DFT results

Ni4Li3SbO8 (space group C2/m) | r²SCAN+U shifted to the HSE06 gap | refractive index at long wavelengths 1.98 | electronic permittivity 3.91 | refractive index at 589 nm 2.02 | birefringence at long wavelengths 0.044 | birefringence at 589 nm 0.049 | Abbe number 31
V2ZrO6 (space group Cm) | r²SCAN+U shifted to the HSE06 gap | refractive index at long wavelengths 2.25 | electronic permittivity 5.06 | refractive index at 589 nm 2.34 | birefringence at long wavelengths 0.143 | birefringence at 589 nm 0.173 | Abbe number 17
KRbTe2 (space group P-62m) | r²SCAN+rVV10 shifted to the HSE06 gap | refractive index at long wavelengths 2.09 | electronic permittivity 4.36 | refractive index at 589 nm 2.27 | birefringence at long wavelengths 0.637 | birefringence at 589 nm 0.936 | onset of direct absorption at 1 per μm 3.22 eV
CuMgS2O8 (space group P2_1/c) | r²SCAN shifted to the HSE06 gap | refractive index at long wavelengths 1.66 | electronic permittivity 2.75 | refractive index at 589 nm 1.68 | birefringence at long wavelengths 0.078 | birefringence at 589 nm 0.096 | Abbe number 35
Al4BaSb2O12 (space group I4/m) | r²SCAN shifted to the HSE06 gap | refractive index at long wavelengths 1.79 | electronic permittivity 3.19 | refractive index at 589 nm 1.81 | birefringence at long wavelengths 0.029 | birefringence at 589 nm 0.029 | Abbe number 58
C6H14O5 (space group P2_1) | r²SCAN+rVV10 shifted to the HSE06 gap | refractive index at long wavelengths 1.56 | electronic permittivity 2.43 | refractive index at 589 nm 1.57 | birefringence at long wavelengths 0.020 | birefringence at 589 nm 0.020 | Abbe number 80
trigonal silver fulminate (AgCNO) | r²SCAN shifted to the HSE06 gap | refractive index at long wavelengths 1.95 | electronic permittivity 3.80 | refractive index at 589 nm 2.02 | birefringence at long wavelengths 0.498 | birefringence at 589 nm 0.545 | Abbe number 19
K2RbBN2 (space group I4/mmm) | r²SCAN shifted to the HSE06 gap | refractive index at long wavelengths 1.78 | electronic permittivity 3.18 | refractive index at 589 nm 1.83 | birefringence at long wavelengths 0.145 | birefringence at 589 nm 0.163 | onset of direct absorption at 1 per μm 3.55 eV
BiSrRaAt (space group R3m) | r²SCAN shifted to the HSE06 gap with spin–orbit coupling | refractive index at long wavelengths 2.77 | electronic permittivity 7.68 | refractive index at 589 nm 2.92 | birefringence at long wavelengths 0.048 | birefringence at 589 nm 0.416 | onset of direct absorption at 1 per μm 0.92 eV
Zn2PbBaF8 (space group I-4) | r²SCAN shifted to the HSE06 gap with spin–orbit coupling | refractive index at long wavelengths 1.59 | electronic permittivity 2.52 | refractive index at 589 nm 1.60 | birefringence at long wavelengths 0.000 | birefringence at 589 nm 0.000 | Abbe number 49
NpNdO4 (space group R-3m) | r²SCAN shifted to the HSE06 gap | refractive index at long wavelengths 2.26 | electronic permittivity 5.12 | refractive index at 589 nm 2.39 | birefringence at long wavelengths 0.047 | birefringence at 589 nm 0.088 | onset of direct absorption at 1 per μm 2.62 eV
UInI6 (space group R-3) | r²SCAN+U shifted to the HSE06 gap | refractive index at long wavelengths 2.44 | electronic permittivity 5.95 | refractive index at 589 nm 2.44 | birefringence at long wavelengths 0.066 | birefringence at 589 nm 0.035 | onset of direct absorption at 1 per μm 1.10 eV
CaCuAs2O7 (space group P21/c) | r²SCAN shifted to the HSE06 gap | refractive index at long wavelengths 1.75 | electronic permittivity 3.06 | refractive index at 589 nm 1.77 | birefringence at long wavelengths 0.089 | birefringence at 589 nm 0.102 | Abbe number 43
SrSc2Se4 (space group Pnma) | r²SCAN+rVV10 shifted to the HSE06 gap | refractive index at long wavelengths 2.68 | electronic permittivity 7.20 | refractive index at 589 nm 3.01 | birefringence at long wavelengths 0.079 | birefringence at 589 nm 0.126 | onset of direct absorption at 1 per μm 2.38 eV
SrCeAs2O8 (space group I-4) | r²SCAN shifted to the HSE06 gap | refractive index at long wavelengths 2.07 | electronic permittivity 4.27 | refractive index at 589 nm 2.22 | birefringence at long wavelengths 0.002 | birefringence at 589 nm 0.011 | Abbe number 5.8
Hg2PbO4 (space group C2/m) | r²SCAN shifted to the HSE06 gap | refractive index at long wavelengths 2.49 | electronic permittivity 6.22 | refractive index at 589 nm 2.59 | birefringence at long wavelengths 0.206 | birefringence at 589 nm 0.309 | onset of direct absorption at 1 per μm 1.46 eV